Computed values

Task: estimate the PBEsol+DMFT at 600 K result for Li3Ni2SbO6 (C2/m) (double counting: following, kelvin: 600).
Answer: relative DMFT spectral weight of the magnetic ions at the poorer gap edge (taken as 0 for no gap or a gap set by a wide band) 0.0 %